Computed values

| compound | space group | case | functional | result |
|---|---|---|---|---|
| trigonal Cu3CsO2 | P-3m1 | Zn(Cu), 1 in 18 | SOGGA | net spin moment of the cell 1.002 μB; largest spin moment on one atom 0.128 μB |
| BaAsF | Cmcm | - | r²SCAN | lowest optical phonon at the zone centre (negative if imaginary) 79.52 cm⁻¹ |
| rhombohedral AlGa3BAs5 | R3m | - | BEEF-vdW | formation energy -0.17 eV per atom |
| orthorhombic AlGaBSb3 | Imm2 | - | LAK | formation energy 0.08 eV per atom |
| Rb2Al2O(OH)6 | Aea2 | - | HSE | calculated least direct gap 6.30 eV; calculated band gap with spin-orbit coupling 6.30 eV |
| Ag2CdGeTe2Se2 | C2 | (100) surface, ending in half a plane of Ag over Te | r2SCAN+rVV10 | tensile surface stress averaged over directions 0.3 N/m |
| cubic ordered In0.25Ga0.75As (210) surface | P-43m | terminated by As over InGa, from the bulk band edges | r2SCAN+rVV10 | surface ionization energy 4.68 eV |
| trigonal SnBiCsCl6 | P312 | - | r²SCAN | r2SCAN gap without the coupling 3.23 eV |
| aeschynite-type Ta2CaO6 | - | - | r2SCAN shifted to the HSE06 gap | refractive index at long wavelengths 2.07; electronic permittivity 4.30; refractive index at 589 nm 2.12; birefringence at long wavelengths 0.080; birefringence at 589 nm 0.094; Abbe number 32 |
| orthorhombic AuYCaSi3 | Fmmm | - | r²SCAN | electrons per atom (filled shells, Y 4d) 2.2; band centre from the Fermi level (filled shells, Y 4d) -2.60 eV; electrons per atom (filled shells, Au 5d) 9.5; band centre from the Fermi level (filled shells, Au 5d) -6.07 eV; electrons per atom (filled shells, Si 3p) 3.3; band centre from the Fermi level (filled shells, Si 3p) -3.71 eV |
| La3ZnIn | Cmcm | - | r²SCAN | electrons per atom (filled shells, La 5d) 2.3; band centre from the Fermi level (filled shells, La 5d) -1.35 eV; electrons per atom (filled shells, La 4f) 0.1; band centre from the Fermi level (filled shells, La 4f) -0.81 eV; electrons per atom (filled shells, Zn 3d) 10; band centre from the Fermi level (filled shells, Zn 3d) -7.16 eV |
| NbW3 | Fm-3m | - | r²SCAN | density of states within about 0.2 eV of the Fermi level 0.389 states/eV per atom; mean Fermi velocity 7.969 10⁵ m/s |